Simulation summary

BaErCuS3 [Cmcm], hole transport by r²SCAN + SOC → highest power factor over relaxation time (300 K) 8.1 ×10¹⁰ W/(m K² s), highest power factor over relaxation time (600 K) 20 ×10¹⁰ W/(m K² s), highest power factor over relaxation time (900 K) 29 ×10¹⁰ W/(m K² s)
Ba2BiScO6 [Fm-3m], hole transport by r²SCAN + SOC → highest power factor over relaxation time (300 K) 34 ×10¹⁰ W/(m K² s), highest power factor over relaxation time (600 K) 56 ×10¹⁰ W/(m K² s), highest power factor over relaxation time (900 K) 69 ×10¹⁰ W/(m K² s)
TeSO4 [Ima2], hole transport by r²SCAN + SOC → highest power factor over relaxation time (300 K) 13 ×10¹⁰ W/(m K² s), highest power factor over relaxation time (600 K) 23 ×10¹⁰ W/(m K² s), highest power factor over relaxation time (900 K) 28 ×10¹⁰ W/(m K² s)
Zr3Pd4Bi4 [I-42m], free carriers (electrons) by r²SCAN + SOC (remark: The undoped crystal's own electrons and holes change the coefficient by 10 μV/K or more up to 10¹⁸ per cm³ at 600 K and up to 10¹⁹ at 900 K, and the second set's often at heavier doping and lower temperature too. Those values hang on the gap, and on giving electrons and holes the same relaxation time. HSE06 gives these bands a gap of 0.54 eV) → highest power factor over relaxation time (with a coefficient of at least 100 microvolt per K, 300 K) 2.5 ×10¹⁰ W/(m K² s)
Sr2ZnTe2F2 [P-4m2], free carriers (electrons) by HSE06 + SOC → highest power factor over relaxation time (300 K) 19 ×10¹⁰ W/(m K² s), highest power factor over relaxation time (600 K) 50 ×10¹⁰ W/(m K² s), highest power factor over relaxation time (900 K) 76 ×10¹⁰ W/(m K² s)
Cd2SnGeP4 [I-4], free carriers (electrons) by HSE06 + SOC → highest power factor over relaxation time (with a coefficient of at least 100 microvolt per K, 300 K) 1.2 ×10¹⁰ W/(m K² s), highest power factor over relaxation time (with a coefficient of at least 100 microvolt per K, 600 K) 3.4 ×10¹⁰ W/(m K² s)
mercuric sulfate (HgSO4) [Pmn21], free carriers (electrons) by HSE06 + SOC → highest power factor over relaxation time (300 K) 2.6 ×10¹⁰ W/(m K² s), highest power factor over relaxation time (600 K) 7.3 ×10¹⁰ W/(m K² s), highest power factor over relaxation time (900 K) 13 ×10¹⁰ W/(m K² s)
Sn2As2Te5 [P-3m1], electrons by r²SCAN + SOC (remark: The undoped crystal's own electrons and holes change the coefficient by 10 μV/K or more up to 10¹⁹ per cm³ at 300 K, up to 10²⁰ at 600 K and up to 10²⁰ at 900 K, and the second set's often at heavier doping and lower temperature too. Those values, of which some even have their sign reversed, hang on the gap, and on giving electrons and holes the same relaxation time. r2SCAN usually makes a gap too narrow) → highest power factor over relaxation time (with a coefficient of at least 100 microvolt per K, 300 K) 10 ×10¹⁰ W/(m K² s)
Rb2TeSe2 [Cmc21], electrons by HSE06 + SOC → highest power factor over relaxation time (300 K) 9.8 ×10¹⁰ W/(m K² s), highest power factor over relaxation time (600 K) 20 ×10¹⁰ W/(m K² s), highest power factor over relaxation time (900 K) 29 ×10¹⁰ W/(m K² s)
B1 lead telluride, free carriers (electrons) by r²SCAN + SOC (remark: The undoped crystal's own electrons and holes change the coefficient by 10 μV/K or more up to 10¹⁸ per cm³ at 300 K, up to 10¹⁹ at 600 K and up to 10¹⁹ at 900 K, and the second set's often at heavier doping and lower temperature too. Those values hang on the gap, and on giving electrons and holes the same relaxation time. r2SCAN usually makes a gap too narrow. HSE06 gives these bands a gap of 0.20 eV) → highest power factor over relaxation time (with a coefficient of at least 100 microvolt per K, 300 K) 4.4 ×10¹⁰ W/(m K² s), highest power factor over relaxation time (with a coefficient of at least 100 microvolt per K, 600 K) 16 ×10¹⁰ W/(m K² s), highest power factor over relaxation time (with a coefficient of at least 100 microvolt per K, 900 K) 52 ×10¹⁰ W/(m K² s)
Cu2CdSiSe2S2 [Fmm2], free carriers (electrons) by r²SCAN + SOC → highest power factor over relaxation time (300 K) 1.6 ×10¹⁰ W/(m K² s), highest power factor over relaxation time (600 K) 6.3 ×10¹⁰ W/(m K² s), highest power factor over relaxation time (900 K) 16 ×10¹⁰ W/(m K² s)
Sr3SnSe4 [P4/mmm], hole transport by r²SCAN + SOC (remark: The undoped crystal's own electrons and holes change the coefficient by 10 μV/K or more up to 10¹⁸ per cm³ at 900 K, and the second set's often at heavier doping and lower temperature too. Those values hang on the gap, and on giving electrons and holes the same relaxation time. r2SCAN usually makes a gap too narrow. HSE06 gives these bands a gap of 0.96 eV) → highest power factor over relaxation time (300 K) 8.5 ×10¹⁰ W/(m K² s), highest power factor over relaxation time (600 K) 15 ×10¹⁰ W/(m K² s), highest power factor over relaxation time (900 K) 24 ×10¹⁰ W/(m K² s)
BYF (BaY2F8) [C2/m], free carriers (electrons) by r²SCAN + SOC → highest power factor over relaxation time (with a coefficient of at least 100 microvolt per K, 300 K) 7.4 ×10¹⁰ W/(m K² s)
GaAlP2 [R3m], free carriers (electrons) by r²SCAN + SOC → highest power factor over relaxation time (with a coefficient of at least 100 microvolt per K, 600 K) 40 ×10¹⁰ W/(m K² s)
Sr2Ti3O8 [C2/m], electrons by HSE06 + SOC → highest power factor over relaxation time (300 K) 18 ×10¹⁰ W/(m K² s), highest power factor over relaxation time (600 K) 32 ×10¹⁰ W/(m K² s), highest power factor over relaxation time (900 K) 39 ×10¹⁰ W/(m K² s)
lithium antimonate (LiSbO3) [Pnna], hole transport by r²SCAN + SOC → highest power factor over relaxation time (300 K) 9.3 ×10¹⁰ W/(m K² s), highest power factor over relaxation time (600 K) 20 ×10¹⁰ W/(m K² s), highest power factor over relaxation time (900 K) 24 ×10¹⁰ W/(m K² s)
SrCaZnAs2 [Cmc21], free carriers (electrons) by HSE06 + SOC → highest power factor over relaxation time (with a coefficient of at least 100 microvolt per K, 900 K) 22 ×10¹⁰ W/(m K² s)
Cs3(B12H12)Cl [R-3m], electrons by HSE06 + SOC → highest power factor over relaxation time (300 K) 4.3 ×10¹⁰ W/(m K² s), highest power factor over relaxation time (600 K) 16 ×10¹⁰ W/(m K² s), highest power factor over relaxation time (900 K) 31 ×10¹⁰ W/(m K² s)
Hg2CdTe2Se [Cmc21], free carriers (electrons) by HSE06 + SOC → highest power factor over relaxation time (with a coefficient of at least 100 microvolt per K, 900 K) 3.7 ×10¹⁰ W/(m K² s)
rubidium tetrachlorocadmate (Rb2CdCl4) [I4/mmm], free carriers (electrons) by r²SCAN + SOC → highest power factor over relaxation time (300 K) 3.3 ×10¹⁰ W/(m K² s), highest power factor over relaxation time (600 K) 10 ×10¹⁰ W/(m K² s), highest power factor over relaxation time (900 K) 18 ×10¹⁰ W/(m K² s)
La2ZrO5 [Pnma], free carriers (electrons) by HSE06 + SOC → highest power factor over relaxation time (300 K) 14 ×10¹⁰ W/(m K² s), highest power factor over relaxation time (600 K) 25 ×10¹⁰ W/(m K² s), highest power factor over relaxation time (900 K) 30 ×10¹⁰ W/(m K² s)
cadmium tin phosphide chalcopyrite, hole transport by r²SCAN + SOC (remark: The undoped crystal's own electrons and holes change the coefficient by 10 μV/K or more up to 10¹⁸ per cm³ at 900 K, and the second set's often at heavier doping and lower temperature too. Those values hang on the gap, and on giving electrons and holes the same relaxation time. r2SCAN usually makes a gap too narrow. HSE06 gives these bands a gap of 1.24 eV) → highest power factor over relaxation time (with a coefficient of at least 100 microvolt per K, 300 K) 12 ×10¹⁰ W/(m K² s)
AgScCr2O8·2H2O [P-1], hole transport by r²SCAN + SOC (remark: The undoped crystal's own electrons and holes change the coefficient by 10 μV/K or more up to 10¹⁸ per cm³ at 900 K, and the second set's often at heavier doping and lower temperature too. Those values hang on the gap, and on giving electrons and holes the same relaxation time. r2SCAN usually makes a gap too narrow. HSE06 gives these bands a gap of 2.81 eV; The holes are so heavy that they may hop rather than move in bands, which the calculation assumes) → highest power factor over relaxation time (300 K) 2.8 ×10¹⁰ W/(m K² s), highest power factor over relaxation time (600 K) 2.0 ×10¹⁰ W/(m K² s), highest power factor over relaxation time (900 K) 1.4 ×10¹⁰ W/(m K² s)
chalcopyrite magnesium germanium phosphide, free carriers (electrons) by r²SCAN + SOC → highest power factor over relaxation time (with a coefficient of at least 100 microvolt per K, 600 K) 35 ×10¹⁰ W/(m K² s)
xenotime-type scandium arsenate, free carriers (electrons) by HSE06 + SOC → highest power factor over relaxation time (with a coefficient of at least 100 microvolt per K, 300 K) 3.0 ×10¹⁰ W/(m K² s), highest power factor over relaxation time (with a coefficient of at least 100 microvolt per K, 600 K) 12 ×10¹⁰ W/(m K² s)
CaCd2P2 [P-3m1], holes by r²SCAN + SOC → highest power factor over relaxation time (300 K) 11 ×10¹⁰ W/(m K² s), highest power factor over relaxation time (600 K) 30 ×10¹⁰ W/(m K² s), highest power factor over relaxation time (900 K) 52 ×10¹⁰ W/(m K² s)
La2OSeF2 [R-3m], holes by r²SCAN + SOC → highest power factor over relaxation time (300 K) 4.9 ×10¹⁰ W/(m K² s), highest power factor over relaxation time (600 K) 13 ×10¹⁰ W/(m K² s), highest power factor over relaxation time (900 K) 24 ×10¹⁰ W/(m K² s)
antimony selenide (Sb2Se3) [P21/m], hole transport by r²SCAN + SOC (remark: The undoped crystal's own electrons and holes change the coefficient by 10 μV/K or more up to 10¹⁸ per cm³ at 600 K and up to 10¹⁹ at 900 K, and the second set's often at heavier doping and lower temperature too. Those values hang on the gap, and on giving electrons and holes the same relaxation time. r2SCAN usually makes a gap too narrow. HSE06 gives these bands a gap of 0.42 eV) → highest power factor over relaxation time (with a coefficient of at least 100 microvolt per K, 300 K) 4.3 ×10¹⁰ W/(m K² s), highest power factor over relaxation time (with a coefficient of at least 100 microvolt per K, 600 K) 8.8 ×10¹⁰ W/(m K² s)
ZnBe2S3 [Fdd2], holes by HSE06 + SOC → highest power factor over relaxation time (300 K) 15 ×10¹⁰ W/(m K² s), highest power factor over relaxation time (600 K) 41 ×10¹⁰ W/(m K² s), highest power factor over relaxation time (900 K) 68 ×10¹⁰ W/(m K² s)
farringtonite magnesium phosphate [P21/c], free carriers (electrons) by HSE06 + SOC → highest power factor over relaxation time (300 K) 3.0 ×10¹⁰ W/(m K² s), highest power factor over relaxation time (600 K) 8.3 ×10¹⁰ W/(m K² s), highest power factor over relaxation time (900 K) 15 ×10¹⁰ W/(m K² s)
KAlP4O12 [C2/m], hole transport by HSE06 + SOC (remark: The holes are so heavy that they may hop rather than move in bands, which the calculation assumes) → highest power factor over relaxation time (300 K) 2.9 ×10¹⁰ W/(m K² s), highest power factor over relaxation time (600 K) 3.7 ×10¹⁰ W/(m K² s), highest power factor over relaxation time (900 K) 3.9 ×10¹⁰ W/(m K² s)
CdGa4P4S [R3m], free carriers (electrons) by r²SCAN + SOC → highest power factor over relaxation time (300 K) 22 ×10¹⁰ W/(m K² s), highest power factor over relaxation time (600 K) 57 ×10¹⁰ W/(m K² s), highest power factor over relaxation time (900 K) 98 ×10¹⁰ W/(m K² s)